formula  space group  method  result
Zn2InVAs4  I-4, #82  PBE  unit cell volume 390.5 Å³; number of formula units Z 2
Be2Ge2PBi2As  P1, #1  PET-OMat-S (machine-learned potential)  unit cell volume 187.8 Å³; number of atoms in the cell 8